monoclinic Pt2Ni3Al5 in C2/m
functional: PBEsol
calculated band gap: 0.0 eV

Cu2CdSi0.125Ge0.875S4 in Pmn21, random alloy
functional: HSE06
calculated band gap: 1.8 eV

hexagonal KGaGe in P6_3/mmc
functional: r2SCAN0
calculated band gap: 1.5 eV

trigonal NaCaLaBr6 in P3, with the lattice vectors of NaSrLaBr6
functional: evGW0@r2SCAN
calculated band gap: 6.6 eV

tetragonal AgGaS2, structure from r2SCAN relaxation
functional: HSE06
calculated band gap: 2.2 eV
experimental value: band gap = 2.75 eV (chalcopyrite)

LaPt2SnSb in P4/nmm
functional: HSE06
calculated band gap: 0.0 eV

rhombohedral Zr8SiC3 in R-3m, 4 GPa
functional: r²SCAN
calculated band gap: 0.0 eV

Sr2Ca4Te5Se in C2/m
functional: MS0
calculated band gap: 2.2 eV

trigonal Ge2Sn4Se5Te in P3m1, biaxial ε_∥ = -0.5%, (11-20) plane
functional: HSE12
calculated band gap: 0.5 eV

double perovskite NaLa2RuO6
functional: r²SCAN
calculated band gap: 1.4 eV

monoclinic Tl3Co2F7 in C2
functional: r2SCAN+U+rVV10
calculated band gap: 3.5 eV

trigonal InAlPAs in P3m1, -4.5% [1-100] uniaxial strain
functional: HSE06
calculated band gap: 1.7 eV

monoclinic K2USnTe4 in P2/m
functional: HSE06
calculated band gap: 1.2 eV

orthorhombic Ge4Te3S in Pmn2_1
functional: HSE06
calculated band gap: 0.7 eV

trigonal NaHgRhF6 in P-31c
functional: r²SCAN
calculated band gap: 1.6 eV

trigonal Ti2C in R-3m
functional: HSE06
calculated band gap: 0.0 eV

orthorhombic Ge7C in Pmm2
functional: HSE06
calculated band gap: 0.0 eV

monoclinic Hg2Cd2S2TeSe in Cm, ordered Cm structure
functional: HSE06
calculated band gap: 0.2 eV

monoclinic CaSb2F8 in C2/m
functional: r2SCAN+rVV10
calculated band gap: 5.0 eV

SrSn2O3 in Pcca
functional: r2SCAN+rVV10
calculated band gap: 2.3 eV

AlSi2P in R3m
functional: DD-r2SCANH
calculated band gap: 1.5 eV

tetragonal InAl3Sb4 in I-42m
functional: HSE06+D3
calculated band gap: 1.6 eV

GdSeBr in Pmmn
functional: HSE06
calculated band gap: 3.3 eV

orthorhombic Cd2Hg2S3Te in Pmmm
functional: HSE06
calculated band gap: 0.0 eV